First-principles data

L10 TiGa | r2SCAN | unit cell volume (2 atoms) 30.86 Å³
Au3Ga2 in P-3m1 | OFR2 | unit cell volume 91.72 Å³ | number of formula units Z 1 | volume per atom 18.34 Å³
Nb₃RuCN₂ in Immm, No. 71 | HSE06 | cell volume V 161.6 Å³ | number of formula units Z 2
GeSc₂Te₄ in I4̄, No. 82 | PET-MAD-S 1.6 (machine-learned potential) | volume of the conventional unit cell (Z = 2) 525.9 Å³
GeIr₂O₇ in C222₁, No. 20 | r2SCAN | unit cell volume 1714 Å³ | number of formula units Z 16
LaMgPdSi₂ in P4/nmm, No. 129 | r2SCAN | volume of the conventional unit cell (Z = 2) 200.8 Å³
Mg₁₅HgB₁₄₄N₁₆ in R3m, No. 160 | r2SCAN | conventional cell volume (hexagonal axes) 4166 Å³ | number of formula units Z 3
Nb₄VSi₃ in P3̄1m, No. 162 | r2SCAN | unit cell volume 247.0 Å³ | number of atoms in the cell 16
Mg₃BN₃ in P4/mmm, No. 123 | r2SCAN+SOC | unit-cell volume (Z = 1) 74.64 Å³
CaZn₂ in Imma, No. 74 | LAK | unit-cell volume (12 atoms) 258.8 Å³
Na2Cu2ThSe4 in C2/m | r2SCAN | volume of the conventional unit cell (Z = 2) 420.7 Å³ | volume per atom 23.37 Å³
ZrHfTiGeO8 in Pm | MACE-MPA-0 (machine-learned potential) | unit cell volume 227.4 Å³ | number of atoms in the cell 12